[r2SCAN] Pd₄Au₂Hg₂Sb (Cmmm, no. 65), (061) surface: surface energy = 0.8 J/m²
[r2SCAN] NbBe2 (Fd-3m), (110) surface, ending in half a plane of Be over NbBe: surface energy = 2.7 J/m²
[r2SCAN] MgSi₃P₂ (I4̄m2, no. 119), (110) surface: surface energy = 1.0 J/m²
[r2SCAN+rVV10] HfB₁₂ (Fm3̄m, no. 225), (331) surface: surface energy = 3.0 J/m²
[r2SCAN] TbFe₂Si₂ (I4/mmm, no. 139), (103) surface, terminated by Fe over Si: surface energy = 1.6 J/m²
[r2SCAN+rVV10] beta-LiGaO₂, (110) surface (remark: may be polar): surface energy = 1.7 J/m²
[r2SCAN] Tl3VO4 (I-42m), (103) surface (remark: perhaps lowered by a distortion): surface energy = 0.1 J/m²
[r2SCAN+rVV10] Tl3VSe4 (I-43m), (411) surface: surface energy = 0.3 J/m²
[r2SCAN+U] Ni₃Fe₄(PO₄)₆ (P1̄, no. 2), (001) surface, terminated by half a plane of O over FeO: surface energy = 0.6 J/m²
[PET-OMat-S (machine-learned potential)] hexagonal BaBr₂, (101̄0) surface, 7.3 Å film: surface energy = 0.2 J/m²
[r2SCAN] Ag24OS7Br8 (P-1), (001) surface (remark: perhaps lowered by a distortion): surface energy = 0.3 J/m²
[r2SCAN] Sc4PtGa3 (Im-3m), (211) surface: surface energy = 1.3 J/m²
[LDA] TaRh₂ (I4₁/amd, no. 141), (001) surface, 12.0 Å film (remark: doubtful: it includes the strain energy of another functional's geometry): surface energy = 3.0 J/m²
[HSE03] V₃PtN (C2/m, no. 12), (100) surface, 17.6 Å film (remark: doubtful: it includes the strain energy of another functional's geometry): surface energy = 2.7 J/m²
[r2SCAN+rVV10] Ba₂AlSbTe₂ (Pnma, no. 62), (102) surface (remark: may be polar): surface energy = 0.6 J/m²
[r2SCAN] Li2S (P63/mmc), (11-21) surface (remark: perhaps lowered by a distortion): surface energy = 0.4 J/m²
[r2SCAN+U] stibivanite-2O (VSb₂O₅), (001) surface, terminated by half a plane of O over half a plane of Sb, half a plane of V, half a plane of O, half a plane of O, O, half a plane of O, half a plane of V, half a plane of Sb, 2 Sb, V, 2 O, half a plane of O and 4 O: surface energy = 0.1 J/m²
[r2SCAN] K₃NbO₃(O₂) (Pnma, no. 62), (111) surface: surface energy = 0.3 J/m²
[r2SCAN] B2 PdBe (Pm-3m), (100) surface: surface energy = 1.9 J/m²
[r2SCAN] Fe₂Co₅Ge (Pbam, no. 55), (031) surface: surface energy = 2.2 J/m²
[r2SCAN] BaAg₄Al (P6̄m2, no. 187), (213̄1) surface: surface energy = 0.8 J/m²
[r2SCAN+rVV10] InSn₄Te₅ (R3̄m, no. 166), (101̄4) surface: surface energy = 0.4 J/m²
[PET-OMat-S (machine-learned potential)] FePd3Cu (Cmcm), (110) surface, 7.6 Å film: surface energy = 1.8 J/m²
[HSE06] Fe3C-type Pt₃Si, (100) surface, 5.5 Å film (remark: doubtful: it includes the strain energy of another functional's geometry): surface energy = 1.8 J/m²